First-principles data

According to HSE06 with spin–orbit coupling, CB electrons in Sn3As2S6 [P-3] has a (PF/τ)_max (300 K) of 34 ×10¹⁰ W/(m K² s), a (PF/τ)_max (600 K) of 73 ×10¹⁰ W/(m K² s) and a (PF/τ)_max (900 K) of 99 ×10¹⁰ W/(m K² s). At the r²SCAN level, V4SiC2As [P-6m2] (remark: metallic, and in good metals electrons carry most of the heat) shows a B/G of 1.90, a longitudinal acoustic velocity of 7.83 km/s, a shear-wave speed c_s of 4.36 km/s, a v_m of 4.85 km/s, a Debye temperature of 640 K and a κ_min of 1.8 W/(m·K). At the r²SCAN level, ZnMn3N2 [P6_3/mmc] shows an ω_p of 2.59 eV, a square root of the mean-square Fermi velocity of 3.07 ×10⁵ m/s, a λ × ρ_0 of 24.6 ×10⁻¹⁶ Ω m², a smallest principal plasma frequency of 2.13 eV, a plasma frequency along the direction where it is highest of 2.79 eV and a ρλ product along the best axis of 21.8 ×10⁻¹⁶ Ω m². At the r²SCAN level, Ge/Zn site exchange in zinc germanium diarsenide [P-4m2] (charge: 0) shows a swap energy ΔE_swap for two nearby atoms of 0.34 eV. According to r2SCAN with HSE06 band edges, Sr on Ag's site in AgBi4F13 [I-4] (remark: further charges may be stable) has a (+1/0) donor level above the valence band of 4.25 eV and a (+1/0) donor level below the conduction band of 1.41 eV. According to BEEF-vdW, V2Ag5Au3 [Amm2] has a net magnetic moment μ of 0.46 μB per atom. According to r²SCAN, lutetium digermanate [C2/m] has a bulk modulus (K) of 139 GPa. According to PBEsol, Hf2Ti4HgC4Cl3 [P-3m1] has a shear modulus G of 39 GPa and an elastic modulus (E) of 98 GPa.